r2SCAN meta-GGA predicts that wurtzite BAs [P63mc] has a conventional cell volume (4 atoms) of 54.78 Å³.
r2SCAN meta-GGA gives tetragonal ScTaAu8 [P4/m] a conventional cell volume of 174.6 Å³, a number of atoms in the cell of 10 and a volume per atom of 17.46 Å³.